DFT results

La$_2$Rh$_4$Sb$_3$ in Cmce by DFT-r2SCAN -> mean ε2 over 800–2500 nm (interband only, no Drude term) 32
ordered Mg$_{0.5}$Cd$_{0.5}$S in P$\bar{4}$m2 by DFT-r2SCAN -> density ρ 3.477 g/cm³, mean nearest-neighbor separation 2.476 Å, average distance between Mg and its 4 nearest neighbours 2.454 Å, average distance between Cd and its 4 nearest neighbours 2.542 Å
Mg$_2$ZnP$_2$ in P3m1, P-site O (O$_{P}$), site 1c at 2/3 1/3 0.13, in the growth that favours it most by r²SCAN with HSE06 band edges -> formation energy ΔE$_f$ with the Fermi level at the center of the bandgap 1.16 eV
NaPb$_2$Mn$_2$V$_3$O$_{12}$ in I4$_1$/acd by r²SCAN+U -> B$_0$ 96 GPa
MgAl3 in P3m1, (10-11) surface by DFT-r2SCAN -> surface energy 0.85 J/m^2
Sc$_{12}$Fe$_6$Sn in Im$\bar{3}$ by DFT-r2SCAN -> closest Fe–Fe contact distance 2.13 Å, Sc–Fe nearest-neighbor distance 2.54 Å, Sc–Sn nearest-neighbor distance 3.21 Å
Nd$_3$Ni$_6$Si$_2$ in Im$\bar{3}$m by DFT-r2SCAN -> optical reflectivity R at 450 nm 49 %, optical reflectivity R at 550 nm 63 %, optical reflectivity R at 633 nm 69 %, optical reflectivity R at 650 nm 69 %
Cd3TeS2 in C2 by DFT-r2SCAN -> cell length a 20.92 Å, unit-cell parameter b 4.252 Å, unit cell dimension c 7.183 Å, density ρ 5.846 g/cm³, mean nearest-neighbor separation 2.609 Å, cell angle beta (conventional cell) 109.9 deg